DFT results

formula	space group	theory	plasma frequency [eV]	RMS Fermi velocity [×10⁵ m/s]	figure of merit ρ0λ [×10⁻¹⁶ Ω m²]	lowest free-carrier plasma energy [eV]	maximum Drude plasma frequency [eV]	product of resistivity and electron mean free path along the most favourable axis [×10⁻¹⁶ Ω m²]
Be2Ni3Si2	R3m	r²SCAN	5.81	6.65	10.7	4.76	6.27	9.27